DFT results

WMoS4 in P-6m2, No. 187 | GFN1-xTB (tight binding) (remark: doubtful: it relaxed to a cell whose proportions differ from the given one's by over 8%) | volume of the unit cell (6 atoms) 103.8 Å³
CoPSe in Pbca | r2SCAN+rVV10 | volume of the unit cell 349.2 Å³ | number of atoms in the cell 24
KZn4Sb3O12 in R3, No. 146 | GGA-PBE | volume of the unit cell (hexagonal axes, 60 atoms) 785.4 Å³
RbAmPS4 in P2_1/m, No. 11 | r2SCAN+rVV10 | volume of the unit cell 356.3 Å³ | number of formula units Z 2 | volume per atom 25.45 Å³
Cs2LiFeF6 in P-3m1 | PBE+U | volume of the unit cell 180.2 Å³ | number of formula units Z 1
Pb2AsTaO6 in Amm2, No. 38 | GGA-PBEsol | volume of the unit cell 291.5 Å³ | number of formula units Z 2
rhombohedral Ca3SiO5 in R3m | PET-OMAD-S+D3(BJ) (machine-learned potential) | volume of the unit cell (hexagonal axes, Z = 9) 1065 Å³
Hf3ZrO8 in P1 | r²SCAN | volume of the unit cell 134.3 Å³ | number of formula units Z 1